DFT results

* Y4AsPS2 in P2/m: DFT-r2SCAN bare plasma frequency ωpl 4.76 eV, rms Fermi velocity ⟨v_F²⟩^(1/2) 8.00 ×10⁵ m/s, figure of merit ρ0λ 18.1 ×10⁻¹⁶ Ω m², lowest plasma frequency ωp 4.62 eV, largest principal plasma frequency 4.86 eV, ρλ along the most favorable axis 17.2 ×10⁻¹⁶ Ω m²
* C14 LuMg2 in P63/mmc: DFT-r2SCAN bare plasma frequency ωpl 3.85 eV, rms Fermi velocity ⟨v_F²⟩^(1/2) 4.25 ×10⁵ m/s, figure of merit ρ0λ 14.9 ×10⁻¹⁶ Ω m², lowest plasma frequency ωp 3.82 eV, largest principal plasma frequency 3.92 eV, ρλ along the most favorable axis 14.9 ×10⁻¹⁶ Ω m²
* telluronevskite (Bi3TeSe2) in P-3m1: r2SCAN+rVV10 bare plasma frequency ωpl 0.37 eV, rms Fermi velocity ⟨v_F²⟩^(1/2) 1.92 ×10⁵ m/s, figure of merit ρ0λ 805 ×10⁻¹⁶ Ω m², lowest plasma frequency ωp 0.18 eV, largest principal plasma frequency 0.44 eV, ρλ along the most favorable axis 589 ×10⁻¹⁶ Ω m²
* Mn3Pt5 in Cmmm: DFT-r2SCAN bare plasma frequency ωpl 4.46 eV, rms Fermi velocity ⟨v_F²⟩^(1/2) 5.12 ×10⁵ m/s, figure of merit ρ0λ 14.2 ×10⁻¹⁶ Ω m², lowest plasma frequency ωp 4.12 eV, largest principal plasma frequency 4.76 eV, ρλ along the most favorable axis 12.4 ×10⁻¹⁶ Ω m²
* Ca2AuGeSi2 in Fmmm: DFT-r2SCAN bare plasma frequency ωpl 2.07 eV, rms Fermi velocity ⟨v_F²⟩^(1/2) 5.59 ×10⁵ m/s, figure of merit ρ0λ 65.4 ×10⁻¹⁶ Ω m², lowest plasma frequency ωp 1.66 eV, largest principal plasma frequency 2.52 eV, ρλ along the most favorable axis 45.8 ×10⁻¹⁶ Ω m²
* Nb2FeAl3 in P6_3/mmc: DFT-r2SCAN bare plasma frequency ωpl 2.38 eV, rms Fermi velocity ⟨v_F²⟩^(1/2) 3.09 ×10⁵ m/s, figure of merit ρ0λ 28.7 ×10⁻¹⁶ Ω m², lowest plasma frequency ωp 2.36 eV, largest principal plasma frequency 2.39 eV, ρλ along the most favorable axis 28.2 ×10⁻¹⁶ Ω m²
* NiTeSe4 in C2/m: r2SCAN+rVV10 bare plasma frequency ωpl 2.39 eV, rms Fermi velocity ⟨v_F²⟩^(1/2) 3.36 ×10⁵ m/s, figure of merit ρ0λ 31.0 ×10⁻¹⁶ Ω m², lowest plasma frequency ωp 1.94 eV, largest principal plasma frequency 2.82 eV, ρλ along the most favorable axis 22.7 ×10⁻¹⁶ Ω m²
* CrFeRuGe in F-43m: DFT-r2SCAN bare plasma frequency ωpl 0.50 eV, rms Fermi velocity ⟨v_F²⟩^(1/2) 1.41 ×10⁵ m/s, figure of merit ρ0λ 356 ×10⁻¹⁶ Ω m²
* La4Mg3Ir2 in P2/m: DFT-r2SCAN bare plasma frequency ωpl 2.74 eV, rms Fermi velocity ⟨v_F²⟩^(1/2) 3.56 ×10⁵ m/s, figure of merit ρ0λ 24.3 ×10⁻¹⁶ Ω m², lowest plasma frequency ωp 2.04 eV, largest principal plasma frequency 3.25 eV, ρλ along the most favorable axis 17.1 ×10⁻¹⁶ Ω m²
* Mg6CoSn2 in P-62m: DFT-r2SCAN bare plasma frequency ωpl 3.48 eV, rms Fermi velocity ⟨v_F²⟩^(1/2) 4.64 ×10⁵ m/s, figure of merit ρ0λ 20.5 ×10⁻¹⁶ Ω m², lowest plasma frequency ωp 3.21 eV, largest principal plasma frequency 3.95 eV, ρλ along the most favorable axis 17.1 ×10⁻¹⁶ Ω m²
* Ba2Au4ZnGe3 in P-4m2: DFT-r2SCAN bare plasma frequency ωpl 4.15 eV, rms Fermi velocity ⟨v_F²⟩^(1/2) 6.08 ×10⁵ m/s, figure of merit ρ0λ 18.5 ×10⁻¹⁶ Ω m², lowest plasma frequency ωp 3.16 eV, largest principal plasma frequency 4.56 eV, ρλ along the most favorable axis 15.5 ×10⁻¹⁶ Ω m²
* Nb2Ru3Ir3 in Pmmm: DFT-r2SCAN bare plasma frequency ωpl 6.15 eV, rms Fermi velocity ⟨v_F²⟩^(1/2) 5.07 ×10⁵ m/s, figure of merit ρ0λ 7.37 ×10⁻¹⁶ Ω m², lowest plasma frequency ωp 5.45 eV, largest principal plasma frequency 6.50 eV, ρλ along the most favorable axis 6.60 ×10⁻¹⁶ Ω m²
* BaAuAl2Ge in I4mm: DFT-r2SCAN bare plasma frequency ωpl 3.87 eV, rms Fermi velocity ⟨v_F²⟩^(1/2) 6.84 ×10⁵ m/s, figure of merit ρ0λ 23.8 ×10⁻¹⁶ Ω m², lowest plasma frequency ωp 2.01 eV, largest principal plasma frequency 4.52 eV, ρλ along the most favorable axis 17.7 ×10⁻¹⁶ Ω m²
* NiAu6Zn2 in C2/m: DFT-r2SCAN bare plasma frequency ωpl 6.33 eV, rms Fermi velocity ⟨v_F²⟩^(1/2) 9.16 ×10⁵ m/s, figure of merit ρ0λ 11.7 ×10⁻¹⁶ Ω m², lowest plasma frequency ωp 4.69 eV, largest principal plasma frequency 7.25 eV, ρλ along the most favorable axis 8.93 ×10⁻¹⁶ Ω m²
* Zn3Ga4 in R-3: DFT-r2SCAN bare plasma frequency ωpl 8.50 eV, rms Fermi velocity ⟨v_F²⟩^(1/2) 11.4 ×10⁵ m/s, figure of merit ρ0λ 8.17 ×10⁻¹⁶ Ω m², lowest plasma frequency ωp 7.85 eV, largest principal plasma frequency 8.81 eV, ρλ along the most favorable axis 7.73 ×10⁻¹⁶ Ω m²
* YbAl2Ge2 in P-3m1: DFT-r2SCAN bare plasma frequency ωpl 2.69 eV, rms Fermi velocity ⟨v_F²⟩^(1/2) 4.31 ×10⁵ m/s, figure of merit ρ0λ 33.8 ×10⁻¹⁶ Ω m², lowest plasma frequency ωp 1.84 eV, largest principal plasma frequency 3.03 eV, ρλ along the most favorable axis 29.3 ×10⁻¹⁶ Ω m²
* CrFe3 in Cmmm: DFT-r2SCAN bare plasma frequency ωpl 5.16 eV, rms Fermi velocity ⟨v_F²⟩^(1/2) 4.35 ×10⁵ m/s, figure of merit ρ0λ 9.32 ×10⁻¹⁶ Ω m², lowest plasma frequency ωp 4.29 eV, largest principal plasma frequency 5.58 eV, ρλ along the most favorable axis 7.36 ×10⁻¹⁶ Ω m²
* TiTaNiPd in P4mm: DFT-r2SCAN bare plasma frequency ωpl 4.36 eV, rms Fermi velocity ⟨v_F²⟩^(1/2) 4.75 ×10⁵ m/s, figure of merit ρ0λ 12.8 ×10⁻¹⁶ Ω m², lowest plasma frequency ωp 3.48 eV, largest principal plasma frequency 4.74 eV, ρλ along the most favorable axis 10.9 ×10⁻¹⁶ Ω m²
* ordered W0.25Mo0.75Te0.5Se0.5S in P3m1: r2SCAN+rVV10 bare plasma frequency ωpl 0.56 eV, rms Fermi velocity ⟨v_F²⟩^(1/2) 1.95 ×10⁵ m/s, figure of merit ρ0λ 338 ×10⁻¹⁶ Ω m², lowest plasma frequency ωp 0.00 eV, largest principal plasma frequency 0.68 eV, ρλ along the most favorable axis 225 ×10⁻¹⁶ Ω m²
* MgTaZn2 in P4/mmm: DFT-r2SCAN bare plasma frequency ωpl 4.53 eV, rms Fermi velocity ⟨v_F²⟩^(1/2) 6.95 ×10⁵ m/s, figure of merit ρ0λ 17.3 ×10⁻¹⁶ Ω m², lowest plasma frequency ωp 3.52 eV, largest principal plasma frequency 4.96 eV, ρλ along the most favorable axis 14.5 ×10⁻¹⁶ Ω m²
* TiCu2Si2 in I4/mmm: DFT-r2SCAN bare plasma frequency ωpl 2.47 eV, rms Fermi velocity ⟨v_F²⟩^(1/2) 3.78 ×10⁵ m/s, figure of merit ρ0λ 33.0 ×10⁻¹⁶ Ω m², lowest plasma frequency ωp 2.29 eV, largest principal plasma frequency 2.79 eV, ρλ along the most favorable axis 25.0 ×10⁻¹⁶ Ω m²
* Ca2Pt4AgGe3 in P-4m2: DFT-r2SCAN bare plasma frequency ωpl 4.53 eV, rms Fermi velocity ⟨v_F²⟩^(1/2) 5.59 ×10⁵ m/s, figure of merit ρ0λ 14.0 ×10⁻¹⁶ Ω m², lowest plasma frequency ωp 3.67 eV, largest principal plasma frequency 4.91 eV, ρλ along the most favorable axis 11.2 ×10⁻¹⁶ Ω m²
* MgGeP in R-3m: DFT-r2SCAN bare plasma frequency ωpl 0.87 eV, rms Fermi velocity ⟨v_F²⟩^(1/2) 3.94 ×10⁵ m/s, figure of merit ρ0λ 300 ×10⁻¹⁶ Ω m², lowest plasma frequency ωp 0.49 eV, largest principal plasma frequency 1.01 eV, ρλ along the most favorable axis 242 ×10⁻¹⁶ Ω m²
* CaNiCuAs2 in I-4m2: DFT-r2SCAN bare plasma frequency ωpl 4.19 eV, rms Fermi velocity ⟨v_F²⟩^(1/2) 6.28 ×10⁵ m/s, figure of merit ρ0λ 18.0 ×10⁻¹⁶ Ω m², lowest plasma frequency ωp 4.11 eV, largest principal plasma frequency 4.23 eV, ρλ along the most favorable axis 17.9 ×10⁻¹⁶ Ω m²